{"formula": "Ce₂OsN₃ (cerium osmium nitride)", "sg": "Immm", "xc": "r2SCAN meta-GGA", "width of the photon-energy range with hyperbolic dispersion [eV]": 0.48, "average interband contribution to Im(ε) in the 800–2500 nm range": 25}
{"formula": "intermetallic La₂PtAu", "sg": "P2₁/m", "xc": "r2SCAN meta-GGA", "width of the photon-energy range with hyperbolic dispersion [eV]": 0.00, "average interband contribution to Im(ε) in the 800–2500 nm range": 24}
{"formula": "intermetallic Zr₅RuCu₄", "sg": "P4/mmm", "xc": "r2SCAN meta-GGA", "width of the photon-energy range with hyperbolic dispersion [eV]": 0.00, "average interband contribution to Im(ε) in the 800–2500 nm range": 43}
{"formula": "intermetallic LaPd₄In₃", "sg": "R-3m", "xc": "r2SCAN meta-GGA", "width of the photon-energy range with hyperbolic dispersion [eV]": 0.00, "average interband contribution to Im(ε) in the 800–2500 nm range": 33}
{"formula": "intermetallic Hf₄RhPd", "sg": "Cmmm", "xc": "r2SCAN meta-GGA", "width of the photon-energy range with hyperbolic dispersion [eV]": 0.00, "average interband contribution to Im(ε) in the 800–2500 nm range": 32}
{"formula": "intermetallic HfZrRhCu", "sg": "Amm2", "xc": "r2SCAN meta-GGA", "width of the photon-energy range with hyperbolic dispersion [eV]": 0.00, "average interband contribution to Im(ε) in the 800–2500 nm range": 48}
{"formula": "intermetallic SrY₃Ir₈", "sg": "R3m", "xc": "r2SCAN meta-GGA", "width of the photon-energy range with hyperbolic dispersion [eV]": 0.00, "average interband contribution to Im(ε) in the 800–2500 nm range": 60}
{"formula": "PdPt2Be3", "sg": "P-3m1", "xc": "r2SCAN meta-GGA", "width of the photon-energy range with hyperbolic dispersion [eV]": 0.00, "average interband contribution to Im(ε) in the 800–2500 nm range": 22}
{"formula": "CaYNiO₄ (calcium yttrium nickel oxide)", "sg": "I4mm", "xc": "r2SCAN+U", "width of the photon-energy range with hyperbolic dispersion [eV]": 0.24, "average interband contribution to Im(ε) in the 800–2500 nm range": 4.1}
{"formula": "Pd2AuSi4", "sg": "R-3m", "xc": "r2SCAN meta-GGA", "width of the photon-energy range with hyperbolic dispersion [eV]": 0.00, "average interband contribution to Im(ε) in the 800–2500 nm range": 33}
{"formula": "SrNiRhP₂ (strontium nickel rhodium phosphide)", "sg": "I-4m2", "xc": "r2SCAN meta-GGA", "width of the photon-energy range with hyperbolic dispersion [eV]": 0.00, "average interband contribution to Im(ε) in the 800–2500 nm range": 23}
{"formula": "MgCu9Sb2", "sg": "R-3m", "xc": "r2SCAN meta-GGA", "width of the photon-energy range with hyperbolic dispersion [eV]": 0.00, "average interband contribution to Im(ε) in the 800–2500 nm range": 69}
{"formula": "intermetallic Sr₃Zn₃In₂", "sg": "Cmcm", "xc": "r2SCAN meta-GGA", "width of the photon-energy range with hyperbolic dispersion [eV]": 0.00, "average interband contribution to Im(ε) in the 800–2500 nm range": 32}
{"formula": "Ti6SiN4", "sg": "Cmcm", "xc": "r2SCAN meta-GGA", "width of the photon-energy range with hyperbolic dispersion [eV]": 0.00, "average interband contribution to Im(ε) in the 800–2500 nm range": 42}
{"formula": "intermetallic LaCu₆Al₅", "sg": "Fddd", "xc": "r2SCAN meta-GGA", "width of the photon-energy range with hyperbolic dispersion [eV]": 0.00, "average interband contribution to Im(ε) in the 800–2500 nm range": 43}
{"formula": "Au4InSn5", "sg": "Immm", "xc": "r2SCAN meta-GGA", "width of the photon-energy range with hyperbolic dispersion [eV]": 0.00, "average interband contribution to Im(ε) in the 800–2500 nm range": 65}
{"formula": "AuBi₂Sb₂ (gold bismuth antimonide)", "sg": "C2/m", "xc": "r2SCAN+rVV10", "width of the photon-energy range with hyperbolic dispersion [eV]": 0.00, "average interband contribution to Im(ε) in the 800–2500 nm range": 79}
{"formula": "TmAlB₄ (thulium aluminum boride)", "sg": "Pbam", "xc": "r2SCAN meta-GGA", "width of the photon-energy range with hyperbolic dispersion [eV]": 0.06, "average interband contribution to Im(ε) in the 800–2500 nm range": 31}
{"formula": "intermetallic Hf₂Zr₃Zn", "sg": "P4/mmm", "xc": "r2SCAN meta-GGA", "width of the photon-energy range with hyperbolic dispersion [eV]": 0.00, "average interband contribution to Im(ε) in the 800–2500 nm range": 37}
{"formula": "Ca3Zn3In8", "sg": "Immm", "xc": "r2SCAN meta-GGA", "width of the photon-energy range with hyperbolic dispersion [eV]": 0.00, "average interband contribution to Im(ε) in the 800–2500 nm range": 56}
{"formula": "intermetallic LaNi₆Cu₆", "sg": "Immm", "xc": "r2SCAN meta-GGA", "width of the photon-energy range with hyperbolic dispersion [eV]": 0.00, "average interband contribution to Im(ε) in the 800–2500 nm range": 45}
{"formula": "Ba₂Au₆GeSb", "sg": "C2/m", "xc": "r2SCAN meta-GGA", "width of the photon-energy range with hyperbolic dispersion [eV]": 0.00, "average interband contribution to Im(ε) in the 800–2500 nm range": 37}
{"formula": "intermetallic La₂Ag₁₅In₂", "sg": "R-3m", "xc": "r2SCAN meta-GGA", "width of the photon-energy range with hyperbolic dispersion [eV]": 0.00, "average interband contribution to Im(ε) in the 800–2500 nm range": 52}
{"formula": "TaNb6Sb", "sg": "Amm2", "xc": "r2SCAN meta-GGA", "width of the photon-energy range with hyperbolic dispersion [eV]": 0.00, "average interband contribution to Im(ε) in the 800–2500 nm range": 59}